First-principles data

Compound & Symmetry & Functional & Result \\
\hline
AgCdInS3 & Cm & DFT-r2SCAN & unit cell volume (12 atoms) 299.0 Å³ \\
CaIn2Al2 & Imm2 & DFT-PBEsol & unit-cell volume (10 atoms) 239.2 Å³; volume per atom 23.92 Å³ \\